Simulation summary

MnZnO2 (P1) by DFT-PBE → unit cell volume (Z = 2) 101.3 Å³
tetragonal ZrScGe (P4/nmm, No. 129) by PET-OMAD-S (machine-learned potential) → cell volume V 120.7 Å³, number of formula units Z 2
triclinic CdHBr (P1, No. 1) by DFT-r2SCAN → conventional cell volume 167.5 Å³, number of formula units Z 2, volume per atom 27.92 Å³
tetragonal Ag2ClI (I-42d, No. 122) by GFN1-xTB (tight binding) → conventional cell volume (16 atoms) 507.9 Å³
orthorhombic palladium monogermanide by PET-OMAD-S (machine-learned potential) → conventional cell volume (8 atoms) 126.5 Å³
hexagonal bismuth selenide bromide (P63mc, No. 186) by rev-vdW-DF2 → unit-cell volume 190.0 Å³, number of formula units Z 2
cubic ScCa2SbO6 (Fm-3m, No. 225) by SevenNet-0 (machine-learned potential) → cell volume 521.4 Å³, number of atoms in the cell 40
monoclinic holmium scandium oxide (Cm, No. 8) by DFT-r2SCAN → cell volume (30 atoms) 368.1 Å³
cubic Laves phase Co2Sc by revPBE → conventional cell volume (Z = 8) 335.5 Å³
B1 magnesium selenide by PBEsol+D3 → volume of the unit cell 161.8 Å³, number of formula units Z 4
Ba2ScAgO4 (P4/mmm) by MACE-MPA-0+D3(BJ) (machine-learned potential) → volume of the conventional unit cell 144.0 Å³, number of atoms in the cell 8
hexagonal PtWGe (P-62m, No. 189) by DFT-PBE → cell volume 141.4 Å³, number of formula units Z 3
antiperovskite Mg3NSb by PBEsol+D3(BJ) → cell volume (Z = 1) 78.21 Å³
orthorhombic NbTiZrN3 (Imm2, No. 44) by SevenNet-0 (machine-learned potential) → volume of the unit cell (Z = 2) 132.6 Å³
hexagonal Ru6TiP4 (P-6m2, No. 187) by AM05 → unit cell volume 144.8 Å³, number of formula units Z 1
tetragonal Al2Ga2In3N7 (I-4m2, No. 119) by DFT-PBEsol → volume of the unit cell 356.1 Å³, number of atoms in the cell 28
Li4Nb4S7O (Cm) by MACE-MPA-0+D3(BJ) (machine-learned potential) → unit-cell volume 467.2 Å³, number of atoms in the cell 32
AlB2-type ScB2 (P6/mmm) by mBEEF → volume of the conventional unit cell 30.14 Å³, number of atoms in the cell 3
beta-CuPd by sX-LDA → unit cell volume 26.22 Å³, number of atoms in the cell 2
monoclinic Cu4Zn (C2/m, No. 12) by DFT-PBEsol → cell volume V 117.2 Å³, number of atoms in the cell 10
tetragonal Fe4STe3 (P4mm, No. 99) by r²SCAN+rVV10 → unit-cell volume 170.8 Å³, number of formula units Z 1
triclinic SnCsTe3 (P-1, No. 2) by DFT-r2SCAN → cell volume V 445.2 Å³, number of atoms in the cell 10
orthorhombic SiMoN2H4 (Amm2, No. 38) by rev-vdW-DF2 → volume of the unit cell (Z = 2) 173.5 Å³
trigonal SnTiO (P3m1, No. 156) by DFT-PBEsol → unit cell volume 56.28 Å³, number of atoms in the cell 3, volume per atom 18.76 Å³